Computed values

crystal & symmetry & theory & result \\
\hline
Ti$_{2}$FeRh intermetallic & P4/mmm & r2SCAN & energy above the hull (EAH) 37 meV/atom; atomisation energy per atom 5.39 eV/atom; total density of states (TDOS) at E$_{F}$ 0.65 per eV per atom; γ$_{band}$ 6.16 mJ/(mol K²); density 7.47 g/cm3 \\
SrInBi$_{4}$ intermetallic & Cmcm & r2SCAN+rVV10 & energy above the hull (EAH) 120 meV/atom; atomisation energy per atom 2.72 eV/atom; total density of states (TDOS) at E$_{F}$ 0.61 per eV per atom; γ$_{band}$ 8.70 mJ/(mol K²); density 8.72 g/cm3; DFT+SOC formation energy -0.265 eV/atom \\
titanium iridium nitride (Ti$_{6}$IrN) & P$\bar{1}$ & r2SCAN & energy above the hull (EAH) 52 meV/atom; atomisation energy per atom 5.80 eV/atom; total density of states (TDOS) at E$_{F}$ 0.65 per eV per atom; γ$_{band}$ 12.16 mJ/(mol K²); density 6.90 g/cm3; DFT+SOC formation energy -0.802 eV/atom \\
BaAu2Zn & R-3m & r2SCAN & energy above the hull (EAH) 46 meV/atom; atomisation energy per atom 3.20 eV/atom; total density of states (TDOS) at E$_{F}$ 0.43 per eV per atom; γ$_{band}$ 4.04 mJ/(mol K²); density 9.75 g/cm3; DFT+SOC formation energy -0.611 eV/atom \\
Sc$_{4}$AuSiN & Cmcm & r2SCAN & energy above the hull (EAH) 97 meV/atom; atomisation energy per atom 5.25 eV/atom; total density of states (TDOS) at E$_{F}$ 0.43 per eV per atom; γ$_{band}$ 7.14 mJ/(mol K²); density 5.42 g/cm3; DFT+SOC formation energy -1.125 eV/atom \\
MnCoNiZn intermetallic & F$\bar{4}$3m & r2SCAN & energy above the hull (EAH) 70 meV/atom; atomisation energy per atom 3.67 eV/atom; total density of states (TDOS) at E$_{F}$ 0.58 per eV per atom; γ$_{band}$ 5.44 mJ/(mol K²); density 8.44 g/cm3 \\
ordered Hf$_{0.5}$Zr$_{0.5}$CuGa & P$\bar{6}$m2 & r2SCAN & energy above the hull (EAH) 19 meV/atom; atomisation energy per atom 4.73 eV/atom; total density of states (TDOS) at E$_{F}$ 0.22 per eV per atom; γ$_{band}$ 1.59 mJ/(mol K²); density 9.13 g/cm3; DFT+SOC formation energy -0.472 eV/atom \\
potassium manganese fluoride (K$_{6}$MnF$_{12}$) & R$\bar{3}$ & r2SCAN+U & energy above the hull (EAH) 68 meV/atom; total density of states (TDOS) at E$_{F}$ 0.62 per eV per atom; γ$_{band}$ 27.7 mJ/(mol K²); density 2.46 g/cm3 \\
Sc2Zn16In & R3m & r2SCAN & energy above the hull (EAH) 14 meV/atom; atomisation energy per atom 1.99 eV/atom; total density of states (TDOS) at E$_{F}$ 0.20 per eV per atom; γ$_{band}$ 8.9 mJ/(mol K²); density 7.12 g/cm3 \\
TaCoRuIr intermetallic & Pmmm & r2SCAN & energy above the hull (EAH) 58 meV/atom; atomisation energy per atom 6.90 eV/atom; total density of states (TDOS) at E$_{F}$ 0.65 per eV per atom; γ$_{band}$ 6.12 mJ/(mol K²); density 15.9 g/cm3; DFT+SOC formation energy -0.378 eV/atom \\
Au$_{5}$Zn intermetallic & C2/m & r2SCAN & energy above the hull (EAH) 24 meV/atom; atomisation energy per atom 3.17 eV/atom; total density of states (TDOS) at E$_{F}$ 0.28 per eV per atom; γ$_{band}$ 3.90 mJ/(mol K²); density 17.09 g/cm3; DFT+SOC formation energy -0.081 eV/atom \\
RhPdAl2 & P4/mmm & r2SCAN & energy above the hull (EAH) 39 meV/atom; atomisation energy per atom 5.19 eV/atom; total density of states (TDOS) at E$_{F}$ 0.27 per eV per atom; γ$_{band}$ 2.52 mJ/(mol K²); density 7.96 g/cm3 \\
Sn4Se5S & C2/m & r2SCAN+rVV10 & energy above the hull (EAH) 75 meV/atom; atomisation energy per atom 3.44 eV/atom; total density of states (TDOS) at E$_{F}$ 0.28 per eV per atom; γ$_{band}$ 6.7 mJ/(mol K²); density 5.62 g/cm3; DFT+SOC formation energy -0.388 eV/atom \\
uranium titanium selenide (U$_{2}$TiSe$_{6}$) & C2/m & r2SCAN+rVV10 & energy above the hull (EAH) 94 meV/atom; atomisation energy per atom 5.04 eV/atom; total density of states (TDOS) at E$_{F}$ 0.43 per eV per atom; γ$_{band}$ 9.18 mJ/(mol K²); density 6.59 g/cm3; DFT+SOC formation energy -1.367 eV/atom \\
Mn$_{3}$GeN & I4/mcm & r2SCAN & energy above the hull (EAH) 9 meV/atom; atomisation energy per atom 4.06 eV/atom; total density of states (TDOS) at E$_{F}$ 0.39 per eV per atom; γ$_{band}$ 4.60 mJ/(mol K²); density 6.66 g/cm3 \\
calcium gold phosphide (CaAuP) & P6$_{3}$/mmc & r2SCAN & energy above the hull (EAH) 0.0 meV/atom; atomisation energy per atom 3.98 eV/atom; total density of states (TDOS) at E$_{F}$ 0.05 per eV per atom; γ$_{band}$ 0.36 mJ/(mol K²); density 7.14 g/cm3; DFT+SOC formation energy -1.028 eV/atom \\